Simulation summary

FeAlO(PO₄) (P2₁/c) (gap: HSE06, wavelength: 589, thickness: 500) was studied in r2SCAN+U, where its calculated Kane energy at the minimum direct band gap equals 0.01 eV. Within r2SCAN, Sb₅O₇I (Pnn2) is found to have a calculated Kane energy at the minimum direct band gap of 0.27 eV. Within r2SCAN+U, Ni₂V₄O₉ (Cc) is found to have a calculated Kane energy at the minimum direct band gap of 0.02 eV, a calculated absorption onset relative to the band gap of 0.03 eV, a double refraction for 589 nm light of 0.191 and a refractive index at a wavelength of 589 nm of 2.20. Mo₂SiTeSe₅ (P2) was studied in r2SCAN+rVV10, where its calculated Kane energy at the minimum direct band gap equals 1.64 eV.